Simulation summary

Compound & Space group & Method & Result \\
\hline
Ir$_2$Mg$_2$PdZn$_5$ & P4/mbm & r²SCAN & mean atoms-in-molecules (AIM) basin volume for Mg 6.1 Å³; mean atoms-in-molecules (AIM) basin volume for Ir 25.6 Å³; mean atoms-in-molecules (AIM) basin volume for Pd 19.8 Å³; mean atoms-in-molecules (AIM) basin volume for Zn 14.7 Å³ \\
F$_6$KMgMo & Imma & r2SCAN+U & mean atoms-in-molecules (AIM) basin volume for K 22.8 Å³; mean atoms-in-molecules (AIM) basin volume for Mg 4.4 Å³; mean atoms-in-molecules (AIM) basin volume for Mo 13.0 Å³; mean atoms-in-molecules (AIM) basin volume for F 15.7 Å³ \\
Al$_4$Mg$_2$Sr$_3$ & C2/m & r²SCAN & mean atoms-in-molecules (AIM) basin volume for Sr 22.0 Å³; mean atoms-in-molecules (AIM) basin volume for Mg 11.9 Å³; mean atoms-in-molecules (AIM) basin volume for Al 42.4 Å³ \\
rubidium periodate & I4$_1$/a & r²SCAN & mean atoms-in-molecules (AIM) basin volume for Rb 26.2 Å³; mean atoms-in-molecules (AIM) basin volume for I 12.2 Å³; mean atoms-in-molecules (AIM) basin volume for O 18.8 Å³ \\
O$_6$Ti$_2$V & P4$_2$/mnm & r2SCAN+U & mean atoms-in-molecules (AIM) basin volume for Ti 6.8 Å³; mean atoms-in-molecules (AIM) basin volume for V 6.9 Å³; mean atoms-in-molecules (AIM) basin volume for O 12.0 Å³ \\
BrF$_3$KSb & P-1 & r²SCAN & mean atoms-in-molecules (AIM) basin volume for K 20.2 Å³; mean atoms-in-molecules (AIM) basin volume for Sb 18.5 Å³; mean atoms-in-molecules (AIM) basin volume for Br 39.5 Å³; mean atoms-in-molecules (AIM) basin volume for F 15.5 Å³ \\
Au$_7$Rb$_3$ & Cmmm & r²SCAN & mean atoms-in-molecules (AIM) basin volume for Rb 27.6 Å³; mean atoms-in-molecules (AIM) basin volume for Au 27.5 Å³ \\
Al$_2$MnMo & P4mm & r²SCAN & mean atoms-in-molecules (AIM) basin volume for Mo 18.7 Å³; mean atoms-in-molecules (AIM) basin volume for Mn 15.8 Å³; mean atoms-in-molecules (AIM) basin volume for Al 9.9 Å³ \\